At the r2SCAN level, Au3VSe4 in No. 215 shows a volume of the conventional unit cell (Z = 1) of 217.5 Å³ and a volume per atom of 27.19 Å³.

At the PET-MAD-S 1.6 (machine-learned potential) level, Sr4Zn in No. 87 shows a unit-cell volume of 449.3 Å³ and a number of atoms in the cell of 10.

According to PET-OMAD-S (machine-learned potential), ordered Hf0.5Zr0.5O2 in No. 119 has a cell volume (12 atoms) of 167.7 Å³.

According to r2SCAN, Zr6O11 in No. 25 has a unit-cell volume (17 atoms) of 201.8 Å³.

At the GFN1-xTB (tight binding) level, zirconium(IV) sulfide in No. 227 shows a unit cell volume (Z = 16) of 1183 Å³.

At the PET-OMAD-S+D3(BJ) (machine-learned potential) level, AlSCl in No. 160 shows a unit cell volume (hexagonal axes, 9 atoms) of 197.4 Å³ and a volume per atom of 21.93 Å³.

At the r2SCAN level, ErWC2 in No. 62 shows a unit cell volume of 203.4 Å³ and a number of atoms in the cell of 16.

According to r2SCAN+rVV10, NaPd2AlO6 in R3 has a volume of the conventional unit cell (hexagonal axes) of 308.4 Å³ and a number of atoms in the cell of 30.

At the LDA level, Ga2AlNP2 in No. 44 shows a unit cell volume of 194.8 Å³ and a number of formula units Z of 2.

According to HSE06, LiNb(BO3)2 in No. 148 has a unit cell volume (hexagonal axes) of 298.5 Å³ and a number of formula units Z of 3.

According to r2SCAN, Na3As-type trilithium phosphide has a cell volume V of 118.3 Å³ and a number of atoms in the cell of 8.

At the r2SCAN level, SrPd2Zn in R-3m shows a volume of the unit cell (hexagonal axes, Z = 3) of 260.3 Å³ and a volume per atom of 21.69 Å³.